DFT results

With r2SCAN+rVV10, we obtain for Pt2AgCu3 (P4/mmm, tetragonal) a unit cell volume of 81.25 Å³, a number of formula units Z of 1 and a volume per atom of 13.54 Å³.
Calculations on LiGaP2Se6 (P-31c) with r2SCAN+rVV10 yield a unit cell volume (Z = 2) of 460.4 Å³ and a volume per atom of 23.02 Å³.
With r2SCAN, we obtain for rutile (titanium dioxide) a unit cell volume (Z = 2) of 62.70 Å³ and a volume per atom of 10.45 Å³.
Calculations on Cd4S3Te (R-3m, rhombohedral) with r2SCAN yield a unit cell volume (hexagonal axes) of 530.9 Å³ and a number of formula units Z of 3.
Calculations on Co2NiAl (P4/mmm, tetragonal) with PBEsol yield a unit cell volume (4 atoms) of 43.89 Å³.
Calculations on ScZr3Ru4 (Im-3m, cubic) with r2SCAN yield a unit cell volume of 273.4 Å³ and a number of atoms in the cell of 16.
With PBEsol, we obtain for ScRu2CP (Cmcm, orthorhombic) a unit cell volume of 270.9 Å³ and a number of atoms in the cell of 20.
With PBEsol, we obtain for Ca20PbHgSn6As6Se18 (P-31m, trigonal) a unit cell volume (52 atoms) of 1363 Å³.
Calculations on Mo2IrRh (P4/mmm, tetragonal) with r2SCAN yield a unit cell volume (Z = 1) of 58.47 Å³.
With PBEsol, we obtain for Ge3SiC2 (Imm2, orthorhombic) a unit cell volume of 184.8 Å³, a number of formula units Z of 2 and a volume per atom of 15.40 Å³.
With HSE06, we obtain for HfTiZr4Si4 (P4/m, tetragonal) a unit cell volume of 179.8 Å³ and a number of formula units Z of 1.
Calculations on SnSi4C7 (P-6, hexagonal) with PBE+D3(BJ) yield a unit cell volume of 158.7 Å³ and a number of atoms in the cell of 12.
With r2SCAN+D3(BJ), we obtain for C6H16O14 (P-1, triclinic) a unit cell volume (36 atoms) of 260.5 Å³.
Calculations on HgCdSBr (Cmmm, orthorhombic) with B3LYP yield a unit cell volume (32 atoms) of 998.4 Å³ and a volume per atom of 31.20 Å³.
With r2SCAN+rVV10, we obtain for HgCd3As2Br2 (Pmma) a unit cell volume of 475.8 Å³ and a number of atoms in the cell of 16.
Calculations on RuNbO4 (Cmmm) with PBEsol yield a unit cell volume (12 atoms) of 131.8 Å³ and a volume per atom of 10.98 Å³.
With SevenNet-0 (machine-learned potential), we obtain for Pd3Ag2AuO6 (P2/m, monoclinic) a unit cell volume (Z = 1) of 171.3 Å³.
Calculations on MoSTe (R3m, rhombohedral) with PET-MAD-S 1.6+D3(BJ) (machine-learned potential) yield a unit cell volume (hexagonal axes) of 189.1 Å³ and a number of formula units Z of 3.
With PET-OMat-S (machine-learned potential), we obtain for Ge3C (P-4m2, tetragonal) a unit cell volume of 69.66 Å³ and a number of formula units Z of 1.
With r2SCAN, we obtain for NaSbTeO6 (P312, trigonal) a unit cell volume of 120.9 Å³ and a number of atoms in the cell of 9.
With r2SCAN, we obtain for Sc5In2 (R-3m) a unit cell volume (hexagonal axes, Z = 3) of 487.8 Å³.
With r2SCAN+rVV10, we obtain for Cs4Rb3NaH8 (R-3m, rhombohedral) a unit cell volume (hexagonal axes) of 1293 Å³ and a number of formula units Z of 3.
With PBEsol, we obtain for LiCuO (Cmcm) a unit cell volume (Z = 4) of 148.2 Å³ and a volume per atom of 12.35 Å³.
With r2SCAN, we obtain for Hf4Ti4Ni3Pd (Pm, monoclinic) a unit cell volume of 203.1 Å³ and a number of formula units Z of 1.
Calculations on MgRuTaO6 (P42nm, tetragonal) with r2SCAN yield a unit cell volume of 198.9 Å³ and a number of atoms in the cell of 18.
Calculations on LaPt3Al2 (P6/mmm, hexagonal) with r2SCAN yield a unit cell volume of 108.9 Å³ and a number of atoms in the cell of 6.
Calculations on CaRuCoSi2 (I-4m2) with LDA yield a unit cell volume of 153.1 Å³ and a number of atoms in the cell of 10.
Calculations on Pd5Pt5Zn2 (C2/m, monoclinic) with r2SCAN yield a unit cell volume (24 atoms) of 355.0 Å³.
With r2SCAN, we obtain for SmCuZnAs2 (P3m1, trigonal) a unit cell volume (5 atoms) of 100.1 Å³ and a volume per atom of 20.02 Å³.
With r2SCAN+rVV10, we obtain for BaSrRhGe (R3m, rhombohedral) a unit cell volume (hexagonal axes, 12 atoms) of 414.4 Å³ and a volume per atom of 34.53 Å³.
Calculations on BaFeSn (Cmcm, orthorhombic) with r2SCAN yield a unit cell volume of 2892 Å³ and a number of formula units Z of 32.
With PET-OMAD-S (machine-learned potential), we obtain for rock-salt SrS (Fm-3m) a unit cell volume (Z = 4) of 212.7 Å³.